- Zn2STe (space group I-42d): HSE06 hybrid DFT average volume per atom 24.1 Å³/atom
- Al3AuRh2Zr3 (space group P-62m): GGA-PBEsol C33 170.7 GPa, C44 85.38 GPa, VRH Poisson's ratio 0.326, longitudinal wave velocity of the polycrystalline aggregate 5.412 km/s, isotropic aggregate V_S 2.752 km/s, θ_D from elastic constants 354.8 K
- Hf2ZrSn (space group Cmcm): r2SCAN meta-GGA bulk modulus B_0 107 GPa
- Zn2KRbAsP (space group P3m1): r2SCAN+rVV10 4s-projected electron count per As site in the occupied bands 1.8, arsenic 4s band centre (filled states only, valence band top at zero) -10.56 eV, 4p-projected electron count per As site in the occupied bands 4.7, arsenic 4p band centre (filled states only, valence band top at zero) -2.17 eV, 3p-projected electron count per P site in the occupied bands 4.7, phosphorus 3p band centre (filled states only, valence band top at zero) -2.25 eV
- Sn2Mn2Ba (space group I4/mmm), (101) facet, outermost layer Sn, subsurface Mn: r2SCAN meta-GGA work function Φ 4.43 eV
- FeGa2(PO4)3 (space group C2): r2SCAN+U and HSE06 electronic part of the relative permittivity (ε_el) 2.68, lattice contribution to the static dielectric constant 3.10, refraction index 1.64, refractive index anisotropy (Δn) 0.047, sub-bandgap reflectance 0.058, α_e 20.3 Å³ per formula unit
- AlGeTe (space group R-3m): r2SCAN+rVV10 average phonon frequency of the Al atoms 285 cm⁻¹, average phonon frequency of the Ge atoms 181 cm⁻¹, average phonon frequency of the Te atoms 102 cm⁻¹
- Pt3La5 (space group P63/mcm): r2SCAN meta-GGA La-5d N(E_F) per eV per La atom 0.95, La-4f N(E_F) per eV per La atom 0.12, Pt-5d N(E_F) per eV per Pt atom 0.16
- Ga2Ta (space group Cmcm): optB86b-vdW volumetric mass density 11.00 g/cm3, E_hull (compound itself excluded from the hull) 21 meV per atom, DOS at the Fermi level 0.35 per eV per atom
- Al2InY2 (space group Cmmm): r2SCAN meta-GGA Al–Al nearest-neighbor distance 2.65 angstrom, minimum In–Al interatomic distance 2.94 angstrom, minimum Y–Al interatomic distance 3.10 angstrom
- CuMgLaGe2 (space group I-4m2): r2SCAN meta-GGA 11 component of the elastic stiffness tensor in Voigt notation 147 GPa, 12 component of the elastic stiffness tensor in Voigt notation 45.0 GPa, 13 component of the elastic stiffness tensor in Voigt notation 53.3 GPa, 33 component of the elastic stiffness tensor in Voigt notation 113 GPa, 44 component of the elastic stiffness tensor in Voigt notation 44.0 GPa, 66 component of the elastic stiffness tensor in Voigt notation 45.2 GPa
- KCsSiSe3 (space group C2/m): r2SCAN+rVV10 shifted to the HSE06 gap n_∞ 2.03, electronic part of the relative permittivity (ε_el) 4.13, n(589 nm) 2.11, optical birefringence (λ → ∞) 0.117, birefringence at a wavelength of 589 nm 0.141, Abbe number V_d 17
- Bi2EuO4I (space group P4/mmm), at T = 300 K: r2SCAN meta-GGA 50% thermal conductivity accumulation frequency at 100 nm grain size 74 cm⁻¹, 90% thermal conductivity accumulation frequency at 100 nm grain size 304 cm⁻¹
- GaBa2AsN (space group P21/m): r2SCAN+rVV10 average volume per atom 26.0 Å³/atom
- platinum(IV) sulfide (space group P63mc), isolated sheet, 4-layer slab: r2SCAN+D3(BJ) (remark: doubtful) surface electron affinity χ 5.03 eV
- BeAc2O4 (space group P21/c): r2SCAN meta-GGA E_hull (compound itself excluded from the hull) 3 meV per atom